Computed values

Within r²SCAN+rVV10, ordered AlSb0.5As0.5 (No. 115) is found to have a phonon entropy at 50 K of 6.8 J/(mol K), a phonon entropy at 100 K of 19.6 J/(mol K), a phonon entropy at 200 K of 42.2 J/(mol K), a phonon entropy at 298 K of 59.2 J/(mol K), a phonon entropy at 600 K of 92.0 J/(mol K) and a phonon entropy at 1000 K of 117.0 J/(mol K).

Mn2RhSi (I-4m2) was studied in r2SCAN, where its energy above the hull (EAH) equals 72 meV atom⁻¹, its atomisation energy per atom equals 4.63 eV per atom, its Fermi-level density of states equals 0.51 per eV per atom, its unrenormalized Sommerfeld coefficient γ0 equals 4.80 mJ/(mol K²) and its mass density equals 7.59 g cm⁻³.

Within PBEsol+DMFT, InAu4Ni (No. 123) is found to have a Sommerfeld coefficient of 10.650 mJ/(mol K²).

SiN0.429 glass (ρ = 2.320 g/cm³) was studied in r²SCAN+rVV10 (remark: a learned potential made the glass), where its vibrational entropy (300 K) equals 1.89 k_B per atom and its zero-point vibrational energy (ZPVE) equals 81.3 meV atom⁻¹.

Cs2HPO4·2H2O (No. 14) was studied in r2SCAN, where its phonon entropy at 50 K equals 50 J/(mol K), its phonon entropy at 100 K equals 116 J/(mol K), its phonon entropy at 200 K equals 213 J/(mol K), its phonon entropy at 298 K equals 284 J/(mol K), its phonon entropy at 600 K equals 445 J/(mol K) and its phonon entropy at 1000 K equals 588 J/(mol K).

Within r²SCAN+rVV10, YCa2SrSe4 (No. 10) is found to have an energy above the hull (EAH) of 34 meV atom⁻¹, an atomisation energy per atom of 4.93 eV per atom, a Fermi-level density of states of 0.25 per eV per atom, an unrenormalized Sommerfeld coefficient γ0 of 4.72 mJ/(mol K²) and a mass density of 4.56 g cm⁻³.

Within PET-MAD, harmonic, at constant volume, on a structure that the potential relaxed and DFT didn't, Pt3Zn5Sn2 (P-3m1) is found to have a lattice specific heat Cv at 298 K (harmonic phonons, ML potential) of 241 J/(mol K).

GaPt2YGe (No. 129) was studied in r2SCAN, where its energy above the hull (EAH) equals 57 meV atom⁻¹, its atomisation energy per atom equals 5.41 eV per atom, its Fermi-level density of states equals 0.45 per eV per atom, its unrenormalized Sommerfeld coefficient γ0 equals 5.30 mJ/(mol K²), its mass density equals 11.25 g cm⁻³ and its formation energy per atom including spin-orbit coupling equals -0.955 eV per atom.